Calculated properties

| formula | symmetry | case | method | remark | result |
|---|---|---|---|---|---|
| RbPtO<sub>6</sub>I | P312 | - | HSE06+BSE | - | energy of the first bright exciton 3.194 eV |
| SrPtTeO<sub>6</sub> | P312 | biaxially strained by -1.5% in the (0001) plane | HSE06+BSE | - | energy of the first bright exciton 3.790 eV |
| FeC<sub>6</sub>Ge<sub>2</sub>N<sub>6</sub> | P-3 | external pressure of 2 GPa | HSE06+BSE | doubtful: the cells may differ in a second way, such as a distortion that only some of them made, so their differences needn't come from the stated change | energy of the first bright exciton 4.316 eV; refractive index at 589 nm including excitonic effects 2.236 |
| BaPdO<sub>3</sub> | P6<sub>3</sub>22 | - | HSE06+BSE | - | energy of the first bright exciton 3.116 eV |
| hexagonal perovskite BaNiO3 | - | - | HSE06+BSE | - | energy of the first bright exciton 2.805 eV |
| NiZnC<sub>4</sub>N<sub>4</sub> | P4<sub>2</sub>/mcm | external pressure of 3 GPa | HSE06+BSE | - | energy of the first bright exciton 2.885 eV |